First-principles data

hybrid DFT (HSE06) predicts that CsLuO2 (R-3m) has a net magnetic moment μ of 0.00 Bohr magnetons per atom.
DFT-LDA predicts that AgAuI2 (C2, monoclinic) has a net magnetic moment μ of 0.00 Bohr magnetons per atom.